Crystal & Space group & Theory & E_form [eV per atom] & measured \\
\hline
inverse spinel Fe2NiO4 & Imma & r²SCAN & -1.6 & Fe2NiO4 (Fd-3m): formation enthalpy -1084 kJ/mol (298 K) \\